Calculated properties

## Ru2Al9 (space group P21/c)
r²SCAN results
energy above the convex hull: 60 meV atom⁻¹
cohesive energy per atom: 4.46 eV/atom
density of states at the Fermi energy: 0.38 per eV per atom
band value of the electronic specific heat coefficient: 10.0 mJ/(mol K²)
volumetric mass density: 4.15 g/cm3

## NbPt14Zn (space group P4/mmm)
r²SCAN results
energy above the convex hull: 41 meV atom⁻¹
cohesive energy per atom: 5.76 eV/atom
density of states at the Fermi energy: 1.04 per eV per atom
band value of the electronic specific heat coefficient: 39.2 mJ/(mol K²)
volumetric mass density: 19.65 g/cm3
formation energy E_f calculated with spin–orbit coupling (SOC): -0.278 eV/atom

## tetragonal GaPt2SrGe (space group No. 129)
r²SCAN results
energy above the convex hull: 0.0 meV atom⁻¹
cohesive energy per atom: 4.87 eV/atom
density of states at the Fermi energy: 0.54 per eV per atom
band value of the electronic specific heat coefficient: 6.35 mJ/(mol K²)
volumetric mass density: 10.45 g/cm3
formation energy E_f calculated with spin–orbit coupling (SOC): -0.873 eV/atom

## triclinic ordered Mg0.25Zn1.75Rh (space group No. 2)
r²SCAN results
energy above the convex hull: 104 meV atom⁻¹
cohesive energy per atom: 3.15 eV/atom
density of states at the Fermi energy: 0.31 per eV per atom
band value of the electronic specific heat coefficient: 2.16 mJ/(mol K²)
volumetric mass density: 8.85 g/cm3